Computed values

formula	symmetry	case	theory	remark	result
HfO2	Pca21	La on Hf's site next to Sr on Hf's site	r²SCAN	the host may rearrange around La_Hf–Sr_Hf(0)	(0/−1) acceptor level above the valence band 0.30 eV
CoAl3	P63/mmc	+1.5% uniaxial strain along [0001]	rMS-RPBEl	-	average DOS within approximately ±0.2 eV of the Fermi level 0.220 states/eV per atom; E_strained − E_unstrained 2.578 meV/atom; uniaxial stress (tension positive) 3.955 GPa
BaPd2Ga2	I4/mmm	-	r²SCAN	-	formation enthalpy -0.64 eV atom⁻¹
Rh3RuZr4	No. 123	-	r²SCAN	-	density of states at the Fermi energy 0.83 per eV per atom
C12H14ClN5O2S	No. 2	-	r2SCAN+rVV10	-	C 2p electron count per atom (filled states) 2.6; centre of gravity of the occupied C 2p states with respect to the top of the valence band -5.50 eV; H 1s electron count per atom (filled states) 0.6; centre of gravity of the occupied H 1s states with respect to the top of the valence band -6.21 eV; O 2p electron count per atom (filled states) 4.6; centre of gravity of the occupied O 2p states with respect to the top of the valence band -4.17 eV
TaN	I41md	at 600 K	r²SCAN	-	κ_lat 180 W/m·K; lattice thermal conductivity κ_pure of isotopically pure material 180 W/m·K; phonon thermal conductivity κph in grains of size 100 nm 57 W/m·K; thermal diffusivity due to phonons 52 mm²/s; constant-volume heat capacity 3.54 MJ/(m³ K); heat-capacity-weighted anharmonic linewidth (% of frequency) 0.17
FePt3	No. 139	-	r²SCAN	-	unscreened intraband plasma energy 4.87 eV; smallest principal Drude plasma energy ħω_p 4.59 eV; localized surface plasmon resonance quality factor −ε1/ε2 at 633 nm 0.23; total solar absorptance of an opaque surface 32 %; luminous transmittance of a 10 nm thick film 13 %; hyperbolic bandwidth 0.00 eV
BaMg4Si3	No. 123	-	r2SCAN+rVV10	-	elastic shear modulus 48 GPa; E 113 GPa